Crystal, Symmetry, Case, Functional, Remark, Result, experimental value
Ba6Sc2HfNbO12Br2, P4mm, -, r2SCAN+rVV10, -, volume per atom 17.1 Å^3/atom, -
Eu2SiSe4, P21/m, -, r2SCAN+rVV10 shifted to the HSE06 gap, -, "calculated energy difference ΔE (absorption onset minus band gap) 0.12 eV; photon energy hν at the 10 per micron onset of direct absorption 2.75 eV; linear absorption coefficient (direct transitions, 589 nm) 4.1 per μm; ideal solar conversion efficiency of a 0.5 micron thick PV cell without phonon-assisted absorption 22.1 %", -
Zr5NbRu6, Immm, -, r2SCAN meta-GGA, -, imaginary part of the interband dielectric function at 0.5 eV 49; imaginary part of the interband dielectric function at 0.75 eV 41; imaginary part of the interband dielectric function at 1 eV 30; imaginary part of the interband dielectric function at 1.25 eV 26; imaginary part of the interband dielectric function at 1.5 eV 25; imaginary part of the interband dielectric function at 2 eV 24, -
CsRb3Au2P2, Pm, -, r2SCAN+rVV10, -, P 3p orbital occupancy per atom 4.5; centre of gravity of the occupied P 3p states with respect to the top of the valence band -1.84 eV, -
Zr3TiO8, Pmm2, -, DFT (PBEsol), -, calculated direct band gap 2.823 eV, -
NiCu3, Pm-3m, isolated Sb solute atom, r2SCAN meta-GGA, it replaces Cu; with a chemical potential of 0.0 eV for the replaced atom, heat of solution with respect to the pure elemental solute -0.29 eV, -
Sr3GeO5, I4cm, -, r2SCAN meta-GGA, -, volume per atom 14.8 Å^3/atom, -
SrYO(BO3), Pnma, -, r2SCAN meta-GGA, -, b-axis electron effective mass 0.41 m0; m_e*[001] 0.70 m0; effective electron mass in the a direction 0.71 m0, -
SrIn2O4, Fd-3m, -, GW (G0W0@r2SCAN), -, calculated bandgap 3.70 eV, "SrIn2O4 (tunnel structure, Pnma): band gap = 3.6 eV"
YTi2In4, I4/mmm, -, r2SCAN meta-GGA, -, Y 4d orbital occupancy per atom 2.1; normalized first moment of the occupied Y 4d projected density of states about E_F -1.97 eV; Ti 3d orbital occupancy per atom 2.9; normalized first moment of the occupied Ti 3d projected density of states about E_F -1.27 eV; In 5s orbital occupancy per atom 1.1; normalized first moment of the occupied In 5s projected density of states about E_F -6.12 eV, -
Zn3TeS2, Cc, -, r2SCAN meta-GGA, -, single-crystal elastic constant C11 117 GPa; single-crystal elastic constant C12 45.7 GPa; single-crystal elastic constant C13 36.3 GPa; single-crystal elastic constant C22 116 GPa; single-crystal elastic constant C23 37.3 GPa; single-crystal elastic constant C33 124 GPa, -
ZrBrCl, -, "neutral Br on the Cl site in a sheet, calculated in a cell of 36 atoms", HISS, doubtful, ionization energy 4.43 eV, -
CsRbSrCaAs2, Pmm2, -, rev-vdW-DF2, -, enthalpy of mixing ΔH_mix from the P-4m2 end members Rb2SrCaAs2 and Cs2SrCaAs2 3.308 meV/atom, -
Cs2LiFe(CN)6, Fm-3m, -, r2SCAN meta-GGA, -, Cs 5p orbital occupancy per atom 6.0; centre of gravity of the occupied Cs 5p states with respect to the top of the valence band -7.25 eV; Fe 3d orbital occupancy per atom 6.6; centre of gravity of the occupied Fe 3d states with respect to the top of the valence band -2.29 eV; C 2p orbital occupancy per atom 2.6; centre of gravity of the occupied C 2p states with respect to the top of the valence band -3.51 eV, -
CuBiO4, I-4, -, mTASK, -, conduction-band effective mass 0.77 m0, -
CsNaTlBr3, P21/m, -, r2SCAN+rVV10 shifted to the HSE06 gap, -, "n(589 nm) at 9° from the a axis 1.89; principal refractive index at 589 nm (axis nearly normal to the ab plane) 1.94; n (E ∥ b, λ = 589 nm) 1.98", -
BTe, R-3m, electrons, HSE06 with spin–orbit coupling, -, Seebeck coefficient α for a doping density of 1e+18/cm³ at 300 K -534 μV/K; Seebeck coefficient α for a doping density of 1e+19/cm³ at 300 K -344 μV/K; Seebeck coefficient α for a doping density of 1e+20/cm³ at 300 K -198 μV/K; Seebeck coefficient α for a doping density of 1e+21/cm³ at 300 K -74 μV/K, -
tungstenite (WS2), P63/mmc, Ge replacing S, r2SCAN+rVV10 with HSE06 band edges, -, (0/-) charge transition level above the VBM 0.04 eV; (0/-) charge transition level below the CBM 1.54 eV; (-/2-) charge transition level above the VBM 1.03 eV; (-/2-) charge transition level below the CBM 0.55 eV, -
AlInS2, R-3m, -, HSE06 hybrid DFT, -, E_form -0.82 eV/atom, -
double perovskite NaCa2IO6, -, Li replacing Ca, r2SCAN with HSE06 band edges, further charges may be stable, no. of unpaired e⁻ (charge 0) 1; no. of unpaired e⁻ (charge -1) 0.00, -
BaSrTe4, P4/nbm, at 300 kelvin, r2SCAN+rVV10, -, percentage ratio of third-order to harmonic forces under classical thermal sampling 23; four-phonon scattering as a percentage of all scattering of heat-carrying phonons 8; tunnelling contribution as a percentage of thermal conductivity 9, -
Ba3MoO6, R-3, -, r2SCAN shifted to the HSE06 gap, -, refractive index for 589 nm light polarised normal to the c axis 2.14; refractive index n in the crystallographic c direction at λ = 589 nm 2.11, -
Cu2AuGa, Pmmn, "(010) surface, ending in 2 Cu over AuGa", r2SCAN meta-GGA, -, workfunction 4.50 eV, -
(001) BaIrO2 surface, Cmcm, terminated by half a plane of Ir over BaO2, r2SCAN meta-GGA, -, mean of the two principal surface stresses (tension positive) -0.8 N/m, -